At the r²SCAN+rVV10 level, an amorphous solid of 25.7% As, 4.3% Ge, 11.4% Pb, 58.6% Se by atoms (remark: a learned potential made the glass) shows a mass per unit volume of 5.33 g/cc.
At the r²SCAN level, AgLa [#62] shows a theoretical density of 7.15 g/cc, an energy relative to the most stable decomposition products of -28 meV atom⁻¹, a cohesive energy per atom of 3.67 eV/atom and a DOS(E$_F$) of 0.62 per eV per atom.
According to r²SCAN, pyrochlore O$_7$Sn$_2$Ta$_2$ has a theoretical density of 7.87 g/cc, an energy relative to the most stable decomposition products of 137 meV atom⁻¹ and a cohesive energy per atom of 6.21 eV/atom. When O7Sn2Ta2 (Fd-3m) is measured, the density is 8.33 g/cm³ (sukulaite, synthetic).
At the r²SCAN level, O$_4$PtSn [#31] shows a theoretical density of 9.16 g/cc, an energy relative to the most stable decomposition products of 15 meV atom⁻¹ and a cohesive energy per atom of 4.62 eV/atom.
According to GGA-PBEsol, LaPd$_2$ScSnTe [#115] has a theoretical density of 7.56 g/cc and a DOS(E$_F$) of 0.14 per eV per atom.
At the r²SCAN+D4 level, O$_{18}$S$_6$ [#2] shows a theoretical density of 2.48 g/cc and an energy relative to the most stable decomposition products of 14 meV atom⁻¹. Measurements on O18S6 (gamma, Pna21) find a density of 2290 kg/m³ (263 K).
According to r²SCAN, Au$_2$Cu$_5$Pt$_7$W$_2$ [#121] has a theoretical density of 17.41 g/cc, an average distance from each atom to its closest neighbor of 2.703 Å, a lattice parameter a of 5.451 Å, a lattice constant c of 15.69 Å and an avg. NN distance at the Au site (12 neighbors) of 2.756 Å.
According to r²SCAN, Al$_3$FeTa$_2$ [#194] has a theoretical density of 9.29 g/cc, an energy relative to the most stable decomposition products of -40 meV atom⁻¹, a cohesive energy per atom of 5.60 eV/atom and a DOS(E$_F$) of 0.36 per eV per atom.
According to r²SCAN+rVV10, melt-quenched amorphous Zn-Sn-O (cation ratio Zn:Sn = 60:40) (remark: a learned potential made the glass) has a mass per unit volume of 6.18 g/cc.
At the r²SCAN+rVV10 level, melt-quenched amorphous TeSe (atomic ratio Te:Se = 50:50) (remark: a learned potential made the glass) shows a mass per unit volume of 5.15 g/cc.
At the r²SCAN+rVV10 level, amorphous Ti61Bi39 oxide (remark: a learned potential made the glass) shows a mass per unit volume of 6.21 g/cc.
According to r²SCAN, Fe$_2$Ru$_4$TiV [#123] has a theoretical density of 9.42 g/cc, an energy relative to the most stable decomposition products of 19 meV atom⁻¹, a cohesive energy per atom of 5.78 eV/atom and a DOS(E$_F$) of 0.52 per eV per atom.
At the r²SCAN+U level, AgF$_2$MoO$_4$P [#2] shows a theoretical density of 4.55 g/cc, an energy relative to the most stable decomposition products of 26 meV atom⁻¹ and a DOS(E$_F$) of 0.03 per eV per atom.
According to r²SCAN, AlInO$_4$Sr [#15] has a theoretical density of 4.85 g/cc, an energy relative to the most stable decomposition products of 31 meV atom⁻¹ and a cohesive energy per atom of 5.49 eV/atom.
According to r²SCAN, AgCd$_2$ITe$_2$ [#36] has a theoretical density of 5.58 g/cc, an energy relative to the most stable decomposition products of 15 meV atom⁻¹ and a cohesive energy per atom of 2.28 eV/atom.
At the r²SCAN level, Ni5Ga2Sb [I4/mmm] shows a theoretical density of 9.37 g/cc.